Within r2SCAN, Ga2Fe2YB (space group P4/mmm) is found to have a Ga 4p PDOS per atom integrated over occupied states of 2.3, a band center ε_4p − E_F of occupied Ga states of -3.21 eV, a B 2p PDOS per atom integrated over occupied states of 2.6 and a band center ε_2p − E_F of occupied B states of -3.47 eV.
GaCuCaBa (space group R3m) was studied in r2SCAN+rVV10, where its Ga 4p PDOS per atom integrated over occupied states equals 3.3 and its band center ε_4p − E_F of occupied Ga states equals -1.76 eV.
Ag5La4Ca (space group P4/mmm) was studied in r2SCAN, where its La 5d PDOS per atom integrated over occupied states equals 2.3, its band center ε_5d − E_F of occupied La states equals -1.72 eV, its La 4f PDOS per atom integrated over occupied states equals 0.1, its band center ε_4f − E_F of occupied La states equals -1.52 eV, its Ag 4d PDOS per atom integrated over occupied states equals 9.8 and its band center ε_4d − E_F of occupied Ag states equals -5.04 eV.
Within r2SCAN+U+rVV10, WRb2Br6 (space group C2/m) is found to have a Rb 4p PDOS per atom integrated over occupied states of 6.0, a Rb 4p-band center vs. VBM (occupied states) of -9.72 eV, a W 5d PDOS per atom integrated over occupied states of 4.3, a Br 4p PDOS per atom integrated over occupied states of 5.5 and a Br 4p-band center vs. VBM (occupied states) of -1.97 eV.
MgAgAuGa (space group F-43m) was studied in r2SCAN, where its Ga 4p PDOS per atom integrated over occupied states equals 3.0 and its band center ε_4p − E_F of occupied Ga states equals -3.62 eV.
Within r2SCAN, NbNi12Zn3 (space group P4/mmm) is found to have a Nb 4d PDOS per atom integrated over occupied states of 4.4, a band center ε_4d − E_F of occupied Nb states of -3.49 eV, a Ni 3d PDOS per atom integrated over occupied states of 8.9, a band center ε_3d − E_F of occupied Ni states of -1.96 eV, a Zn 3d PDOS per atom integrated over occupied states of 10 and a band center ε_3d − E_F of occupied Zn states of -7.23 eV.
SnCoY3 (space group P21/m) was studied in r2SCAN, where its Y 4d PDOS per atom integrated over occupied states equals 2.1, its band center ε_4d − E_F of occupied Y states equals -1.63 eV, its Co 3d PDOS per atom integrated over occupied states equals 7.8, its band center ε_3d − E_F of occupied Co states equals -1.94 eV, its Sn 5s PDOS per atom integrated over occupied states equals 1.3 and its band center ε_5s − E_F of occupied Sn states equals -7.54 eV.
Ti2La6O5S8 (space group P21/m) was studied in r2SCAN, where its La 5d PDOS per atom integrated over occupied states equals 1.5, its La 5d-band center vs. VBM (occupied states) equals -3.10 eV, its La 4f PDOS per atom integrated over occupied states equals 0.2, its La 4f-band center vs. VBM (occupied states) equals -1.67 eV, its Ti 3d PDOS per atom integrated over occupied states equals 2.1 and its Ti 3d-band center vs. VBM (occupied states) equals -3.93 eV.
Within r2SCAN+rVV10, PtFr4O4 (space group I4/m) is found to have a Pt 5d PDOS per atom integrated over occupied states of 7.7, a band center ε_5d − E_F of occupied Pt states of -4.07 eV, an O 2p PDOS per atom integrated over occupied states of 5.1 and a band center ε_2p − E_F of occupied O states of -2.81 eV.
Ni3PtO8B2 (space group C2/m) was studied in r2SCAN+U, where its Ni 3d PDOS per atom integrated over occupied states equals 8.2, its Ni 3d-band center vs. VBM (occupied states) equals -2.57 eV, its Pt 5d PDOS per atom integrated over occupied states equals 7.7, its Pt 5d-band center vs. VBM (occupied states) equals -3.63 eV, its B 2p PDOS per atom integrated over occupied states equals 1.0 and its B 2p-band center vs. VBM (occupied states) equals -5.07 eV.
HgGa2TeS3 (space group P1) was studied in r2SCAN+rVV10, where its Hg 5d PDOS per atom integrated over occupied states equals 9.9, its Hg 5d-band center vs. VBM (occupied states) equals -6.43 eV, its Ga 4s PDOS per atom integrated over occupied states equals 1.0, its Ga 4s-band center vs. VBM (occupied states) equals -7.45 eV, its Ga 4p PDOS per atom integrated over occupied states equals 1.8 and its Te 5s PDOS per atom integrated over occupied states equals 1.7.
X1 phase Y2SiO5 was studied in r2SCAN, where its Y 4d PDOS per atom integrated over occupied states equals 1.1, its Y 4d-band center vs. VBM (occupied states) equals -2.56 eV, its Si 3p PDOS per atom integrated over occupied states equals 0.9, its Si 3p-band center vs. VBM (occupied states) equals -3.89 eV, its O 2p PDOS per atom integrated over occupied states equals 5.0 and its O 2p-band center vs. VBM (occupied states) equals -2.14 eV.
Y4Nb2Zn3C3 (space group C2/c) was studied in r2SCAN, where its C 2p PDOS per atom integrated over occupied states equals 3.3 and its band center ε_2p − E_F of occupied C states equals -2.85 eV.
Within r2SCAN, In4ZnAg (space group P4/mmm) is found to have an Ag 4d PDOS per atom integrated over occupied states of 9.7, a band center ε_4d − E_F of occupied Ag states of -5.61 eV, a Zn 3d PDOS per atom integrated over occupied states of 9.9, a band center ε_3d − E_F of occupied Zn states of -7.84 eV, an In 5s PDOS per atom integrated over occupied states of 1.3 and a band center ε_5s − E_F of occupied In states of -5.33 eV.
La4Si2O7Se3 (space group I41/amd) was studied in r2SCAN, where its O 2p PDOS per atom integrated over occupied states equals 5.0, its O 2p-band center vs. VBM (occupied states) equals -4.36 eV, its Se 4p PDOS per atom integrated over occupied states equals 4.6 and its Se 4p-band center vs. VBM (occupied states) equals -1.40 eV.
Within r2SCAN, Mn2RhZn (space group F-43m) is found to have a Mn 3d PDOS per atom integrated over occupied states of 5.6, a band center ε_3d − E_F of occupied Mn states of -3.20 eV, a Rh 4d PDOS per atom integrated over occupied states of 8.7, a band center ε_4d − E_F of occupied Rh states of -2.54 eV, a Zn 3d PDOS per atom integrated over occupied states of 10 and a band center ε_3d − E_F of occupied Zn states of -7.30 eV.
PtPd6Cr2 (space group Fmmm) was studied in r2SCAN, where its Cr 3d PDOS per atom integrated over occupied states equals 4.8, its band center ε_3d − E_F of occupied Cr states equals -1.90 eV, its Pd 4d PDOS per atom integrated over occupied states equals 9.3, its band center ε_4d − E_F of occupied Pd states equals -2.86 eV, its Pt 5d PDOS per atom integrated over occupied states equals 9.0 and its band center ε_5d − E_F of occupied Pt states equals -3.28 eV.
Within r2SCAN, SrCu5As3 (space group Cmcm) is found to have a Cu 3d PDOS per atom integrated over occupied states of 9.7, a band center ε_3d − E_F of occupied Cu states of -3.21 eV, an As 4s PDOS per atom integrated over occupied states of 1.7, a band center ε_4s − E_F of occupied As states of -11.60 eV, an As 4p PDOS per atom integrated over occupied states of 4.3 and a band center ε_4p − E_F of occupied As states of -3.79 eV.
Cs2ReOCl5 (space group I4mm) was studied in r2SCAN+rVV10, where its Cl 3p PDOS per atom integrated over occupied states equals 5.5 and its Cl 3p-band center vs. VBM (occupied states) equals -3.31 eV.
Within r2SCAN, YKF4 (space group P31) is found to have a K 3p PDOS per atom integrated over occupied states of 6.0, a K 3p-band center vs. VBM (occupied states) of -8.94 eV, an Y 4d PDOS per atom integrated over occupied states of 1.0, an Y 4d-band center vs. VBM (occupied states) of -1.85 eV, a F 2p PDOS per atom integrated over occupied states of 5.6 and a F 2p-band center vs. VBM (occupied states) of -1.04 eV.
Ga3InMg (space group P21/c) was studied in r2SCAN, where its Ga 4p PDOS per atom integrated over occupied states equals 2.3 and its band center ε_4p − E_F of occupied Ga states equals -3.49 eV.
Within r2SCAN, Ga2AgY (space group Cmcm) is found to have a Ga 4p PDOS per atom integrated over occupied states of 2.4 and a band center ε_4p − E_F of occupied Ga states of -3.08 eV.
SnSr4P (space group P4/mmm) was studied in r2SCAN, where its Sn 5s PDOS per atom integrated over occupied states equals 1.7, its band center ε_5s − E_F of occupied Sn states equals -7.12 eV, its Sn 5p PDOS per atom integrated over occupied states equals 4.5, its band center ε_5p − E_F of occupied Sn states equals -1.58 eV, its P 3p PDOS per atom integrated over occupied states equals 4.9 and its band center ε_3p − E_F of occupied P states equals -2.85 eV.
Within r2SCAN, Au4LaAs (space group F-43m) is found to have a La 5d PDOS per atom integrated over occupied states of 2.0, a band center ε_5d − E_F of occupied La states of -3.86 eV, a La 4f PDOS per atom integrated over occupied states of 0.2, a band center ε_4f − E_F of occupied La states of -2.65 eV, an Au 5d PDOS per atom integrated over occupied states of 9.7 and a band center ε_5d − E_F of occupied Au states of -4.82 eV.
Within r2SCAN, Y6FeSe2 (space group P-62m) is found to have an Y 4d PDOS per atom integrated over occupied states of 2.2, a band center ε_4d − E_F of occupied Y states of -1.62 eV, a Fe 3d PDOS per atom integrated over occupied states of 6.7, a band center ε_3d − E_F of occupied Fe states of -2.46 eV, a Se 4p PDOS per atom integrated over occupied states of 4.6 and a band center ε_4p − E_F of occupied Se states of -4.81 eV.
Within r2SCAN, Zr2CuGe (space group P21/m) is found to have a Ge 4p PDOS per atom integrated over occupied states of 3.3 and a band center ε_4p − E_F of occupied Ge states of -2.81 eV.
Within r2SCAN+U, Cu3ErPb2Sr2O8 (space group P4/mmm) is found to have a Pb 6s PDOS per atom integrated over occupied states of 1.8, a Pb 6s-band center vs. VBM (occupied states) of -6.65 eV, a Pb 6p PDOS per atom integrated over occupied states of 1.2, a Pb 6p-band center vs. VBM (occupied states) of -3.30 eV, an Er 5d PDOS per atom integrated over occupied states of 1.2 and an Er 5d-band center vs. VBM (occupied states) of -3.85 eV.
C12H7Cl2NO6 (space group Pc) was studied in r2SCAN+rVV10, where its N 2p PDOS per atom integrated over occupied states equals 3.0, its N 2p-band center vs. VBM (occupied states) equals -6.86 eV, its Cl 3p PDOS per atom integrated over occupied states equals 5.0 and its Cl 3p-band center vs. VBM (occupied states) equals -3.66 eV.
NiFe2MnN (space group P4/mmm) was studied in r2SCAN, where its N 2p PDOS per atom integrated over occupied states equals 4.4 and its band center ε_2p − E_F of occupied N states equals -6.75 eV.
Pd5BiSb (space group P4/mmm) was studied in r2SCAN, where its Sb 5s PDOS per atom integrated over occupied states equals 1.5, its band center ε_5s − E_F of occupied Sb states equals -10.67 eV, its Sb 5p PDOS per atom integrated over occupied states equals 3.3 and its band center ε_5p − E_F of occupied Sb states equals -4.49 eV.
Within r2SCAN+rVV10, ThCs2Br4F2 (space group C2/m) is found to have a Cs 5p PDOS per atom integrated over occupied states of 6.0, a Cs 5p-band center vs. VBM (occupied states) of -6.37 eV, a Th 6d PDOS per atom integrated over occupied states of 1.5, a Th 6d-band center vs. VBM (occupied states) of -2.48 eV, a Th 5f PDOS per atom integrated over occupied states of 0.6 and a Th 5f-band center vs. VBM (occupied states) of -2.00 eV.
SnZn2K4Ge (space group Amm2) was studied in r2SCAN, where its Sn 5p PDOS per atom integrated over occupied states equals 4.1, its Sn 5p-band center vs. VBM (occupied states) equals -1.22 eV, its Ge 4s PDOS per atom integrated over occupied states equals 1.7, its Ge 4s-band center vs. VBM (occupied states) equals -7.66 eV, its Ge 4p PDOS per atom integrated over occupied states equals 4.0 and its Ge 4p-band center vs. VBM (occupied states) equals -1.35 eV.